We ran r2SCAN meta-GGA on intermetallic Mg$_4$Rh$_2$CoAu in R$\bar{3}$m and found that its cell volume (hexagonal axes) is 364.2 Å³ and its number of atoms in the cell is 24. We ran GGA-PBE on TiIrGe2 in Pmn21 and found that its unit cell volume is 132.3 Å³ and its number of formula units Z is 2. When rock-salt PbSe in Fm-3m is calculated with GGA-PBE, the unit cell volume (8 atoms) is 239.3 Å³. We ran GGA-PBEsol on the magnesium aluminum indium telluride MgAlInTe$_4$ in Ama2 and found that its unit cell volume (28 atoms) is 926.9 Å³ and its volume per atom is 33.10 Å³.